DFT results

Calculations on ThO2 (Fm-3m) (element: Th) with PBEsol, harmonic yield a zero-point energy by PBEsol of 56.4 meV per atom, a vibrational entropy at 298 K by PBEsol of 65.7 J/(mol K), a harmonic heat capacity at 298 K by PBEsol of 61.2 J/(mol K), a mean frequency of Th's vibrations by PBEsol of 135 cm⁻¹ and a root-mean-square displacement of Th along one axis at 298 K by PBEsol of 0.053 Å. In experiments on it, the standard entropy is 65.3 J/(mol K) (298 K) and the heat capacity is 62.1 J/(mol K) (300 K).
With PBEsol, harmonic, we obtain for Na$_3$VO$_4$·3H$_2$O (R3, #146) a zero-point energy by PBEsol of 147.4 meV per atom and a vibrational entropy at 298 K by PBEsol of 272 J/(mol K).